Task: estimate the r2SCAN+rVV10 result for C<sub>8</sub>H<sub>9</sub>Cl<sub>2</sub>NO<sub>4</sub> (P-1, triclinic).
Answer: elastic constant (C11) 36.6 GPa, elastic constant (C12) 13.7 GPa, elastic constant (C13) 15.4 GPa, elastic constant (C22) 18.2 GPa, elastic constant (C23) 7.6 GPa and elastic constant (C33) 25.9 GPa

Task: estimate the r2SCAN+U shifted to the HSE06 gap result for ErCrO<sub>4</sub> (I4<sub>1</sub>22, tetragonal).
Answer: refractive index at long wavelengths 2.17, electronic permittivity 4.71, refractive index at 589 nm 2.54, birefringence at long wavelengths 0.176, birefringence at 589 nm 0.132 and onset of direct absorption at 1 per μm 2.33 eV

Task: estimate the r²SCAN result for Ti<sub>2</sub>Ni<sub>3</sub>Si (P6<sub>3</sub>/mmc, hexagonal).
Answer: magnetic moment 0.27 μB/atom

Task: estimate the r2SCAN+rVV10 result for Pm-3m Sr3SnO(100) on Fm-3m Au(111), fit 3.
Answer: work of separation 2.13 J/m², shortest distance across 3.10 Å and contact potential -2.27 eV